Simulation summary

Crystal	Space group	Functional	Remark	Direction-averaged Drude plasma frequency [eV]
orthorhombic ordered Ta0.5Nb0.5As0.5P0.5	No. 44	r²SCAN	doubtful	1.559